First-principles data

[DFT-PBEsol] Mn2Mo3Pt2Ni3 (No. 123), (110) in-plane biaxial strain of -2%: strain normal to the (110) plane = 2.288 %